Formula & Space group & Case & Method & Remark & Result \\
\hline
UBi2O6 & P-3m1 & +3% biaxial strain in the (0001) plane & r2SCAN & - & static dielectric constant 51.1 \\
trigonal Cu$_{2}$FeIrO$_{4}$ & P$\bar{3}$m1, no. 164 & - & r2SCAN+U & - & electron mass (in the ab plane) 13 m_e \\
monoclinic Cs$_{2}$Mo$_{5}$O$_{16}$ & C2/c, no. 15 & - & r2SCAN & - & electron mass (at 2° from c) 5.2 m_e; electron mass (along b) 8.1 m_e \\
famatinite-type Cu$_{3}$AsSe$_{4}$ & - & - & r2SCAN & without LO-TO splitting & highest zone-center phonon frequency 227 cm⁻¹ \\